Rb2PdHg2Cl8 (C2/m), +1.5% shear strain between [010] and [001]
functional: HSE12
computed energy band gap: 3.89 eV

tungsten oxytetrabromide (WOBr4) (I4)
functional: r2SCAN+rVV10 shifted to the HSE06 gap
RI at 589 nm (polarization ⊥ c): 3.96
c-axis refractive index at 589 nm: 2.66

Al7N2P4As (R3m)
functional: r²SCAN
wavenumber of the lowest-lying optical phonon at the Brillouin zone centre (negative if imaginary): 53.70 1/cm

Sr2PtH4 (I4/mmm)
functional: HSE06
atomic volume: 14.8 A^3/atom

cesium hexachlorotantalate (CsTaCl6) (R-3)
functional: WC
atomic volume: 29.2 A^3/atom

SiTi3 (I4/mmm)
functional: r²SCAN
wavenumber of the lowest-lying optical phonon at the Brillouin zone centre (negative if imaginary): 184.1 1/cm
phonon contribution to the basal-plane electrical resistivity at 300 K: 39.60 uOhm cm
phonon-limited resistivity along the c axis at 300 K: 57.86 uOhm cm
e-ph coupling constant: 0.497
average distance an electron travels between collisions at 300 K: 3.235 nm

LaMo2O8Rb (P4/nnc)
functional: r²SCAN
Fröhlich coupling constant α for electrons: 7.39
mean energy of the longitudinal polar phonons: 45 meV

ordered WSe0.25Te1.75 (Cm), +0.8% uniaxial strain along [001]
functional: r2SCAN+rVV10
computed energy band gap: 0.88 eV